Zn2TeSe [P-4m2] was studied in DFT-LDA, where its enthalpy of mixing ΔH$_{mix}$ from the F$\bar{4}$3m end members ZnSe and ZnTe equals 24.56 meV per atom.